According to r²SCAN, with independent particles, monoclinic Mg₃ZnGa₃ in C2/m, No. 12 has a film's extinction coefficient k at 365 nm of 4.00 and a film's refractive index n at 365 nm of 1.34.